First-principles data

Compound; Theory; Remark; Pressure [GPa]
a-C-Si-H (46 at.% Si and 7 at.% H, balance C, 2.418 g/cm3); r2SCAN+rVV10; "a learned potential made the glass; the glass is under strong stress"; -10.6
a-H-Si-N (34 at.% Si and 28 at.% N, balance H, 1.779 g/cm3); r2SCAN+rVV10; a learned potential made the glass; -0.6